First-principles data

compound & space group & system & functional & remark & net magnetization [μB/atom] \\
\hline
Tl$_{2}$Np$_{2}$PuS$_{6}$ & C2/m & - & r2SCAN+rVV10 & - & 0.00 \\
monoclinic B2CuTa2 & #12 & - & DFT (r2SCAN) & - & 0.00 \\
Sc$_{4}$Mg$_{2}$Zr & Cmmm & - & DFT (r2SCAN) & - & 0.00 \\
CoRh$_{4}$ZnGa$_{2}$ & P4/mmm & - & DFT (r2SCAN) & - & 0.41 \\
Ti$_{4}$N & Pm$\bar{3}$m & - & DFT (r2SCAN) & - & 0.00 \\
ScRh$_{2}$Ni & P4/mmm & at the lattice parameters of ScRh$_{2}$Pt & BEEF-vdW & - & 0.00 \\
Hg$_{10}$Zn$_{6}$BeTcO$_{18}$ & P1 & - & DFT (r2SCAN) & the magnetic order is undecided & 0.08 \\
Mg2Mn2SiGe & Imma & - & DFT (LDA) & not the ground state & 0.82 \\